Computed values

cubic Cu3Au(100) on a tetragonal Ba2SnO4(001) substrate was studied in r2SCAN+rVV10 (remark: this method failed a lab check: work of separation), where its work per unit area to separate the interface into two free surfaces equals 0.83 J/m^2.